Simulation summary

## monoclinic Cu2Co [C2/m, #12]
MACE-MPA-0 (machine-learned potential) results
unit cell volume: 140.4 Å³
number of formula units Z: 4

## orthorhombic Nb2CSi [Pmn21, #31]
r2SCAN meta-GGA results
unit cell volume: 115.5 Å³
number of atoms in the cell: 8

## Mn(SeO3)2 [P21/c]
HSE06 hybrid DFT results
unit cell volume: 254.2 Å³
number of formula units Z: 2

## rhombohedral K3Rb4CsI8 [R-3m, #166]
r²SCAN+rVV10 results
unit cell volume (hexagonal axes): 2287 Å³
number of atoms in the cell: 48

## orthorhombic AgPd5Ca6 [Cmmm, #65]
r2SCAN meta-GGA results
unit cell volume: 529.1 Å³
number of atoms in the cell: 24

## Li2AgSn [F-43m]
DFT-LDA results
unit cell volume (Z = 4): 261.1 Å³

## Pb5Se3Te2 [C2/m]
PET-OMAD-S (machine-learned potential) results
unit cell volume: 607.2 Å³
number of formula units Z: 2

## cubic ScLiC [F-43m, #216]
DFT (PBEsol) results
unit cell volume (Z = 4): 147.3 Å³
volume per atom: 12.28 Å³